Crystal & Symmetry & Functional & Result \\
\hline
Tm12SbTe20 & P2/m & r²SCAN+rVV10 & unit-cell volume (33 atoms) 1103 Å³ \\
OsLaRa2O6 & Fm-3m & DFT (PBEsol) & unit-cell volume 639.8 Å³; number of formula units Z 4 \\
cristobalite-type PON & I2_12_12_1 & r²SCAN+rVV10 & unit-cell volume 145.7 Å³; number of formula units Z 4 \\
NbS4 & C2/m & HSEsol & unit-cell volume 541.4 Å³; number of formula units Z 4 \\